CoFe (space group R-3m) by DFT-PBE => net magnetisation per formula unit 3.80 μ_B
TiNbO4 (space group I-4m2) by DFT-r2SCAN => net magnetisation per formula unit 0.77 μ_B
Hf3Ta3N (space group Fd-3m) by DFT-r2SCAN => net magnetisation per formula unit 0.00 μ_B
Y4TeSe3 (space group I4/mmm) by r²SCAN+rVV10 => net magnetisation per formula unit 0.00 μ_B
CsAg2PS4 (space group I222) by r²SCAN+rVV10 => net magnetisation per formula unit 0.00 μ_B
Li2GeTe2 (space group P-3m1) by r²SCAN+rVV10 => net magnetisation per formula unit 0.00 μ_B
LiPtO2 (space group C2/m) by DFT-r2SCAN => net magnetisation per formula unit 0.00 μ_B
MoFe3 (space group P63/mmc) by vdW-DF-cx => net magnetisation per formula unit 0.94 μ_B
LiScPd3 (space group Cmmm) by DFT-r2SCAN => net magnetisation per formula unit 0.00 μ_B
MnNiAs (space group P-62m) by DFT-r2SCAN => net magnetisation per formula unit 0.00 μ_B
AgMg15Hf8O32 (space group Cm) by DFT-r2SCAN (remark: the magnetic order is undecided) => net magnetisation per formula unit 1.00 μ_B
Ge3SiTe5 (space group P21/c) by r²SCAN+rVV10 => net magnetisation per formula unit 0.00 μ_B